r²SCAN + spin-orbit coupling run on Sr2Pt3O8 (C2/m) (remark: The undoped crystal's own electrons and holes change the coefficient by 10 μV/K or more up to 10¹⁸ per cm³ at 900 K, and the second set's often at heavier doping and lower temperature too. Those values hang on the gap, and on giving electrons and holes the same relaxation time. r2SCAN usually makes a gap too narrow. HSE06 gives these bands a gap of 2.90 eV) finished: intrinsic σ/τ at 900 K = 0.0010 ×10¹⁸ per Ω m s
r²SCAN run on FrRbAt₂O₆ (#6) finished: r2SCAN band gap without spin-orbit coupling = 2.43 eV
HSE run on Mn₃Ga₂Al (#65), (010) facet, 11.4-Å-thick slab finished: calculated band gap = 0.0 eV
HSE run on Ti₃HCl₅ (#157) finished: calculated direct band gap = 1.52 eV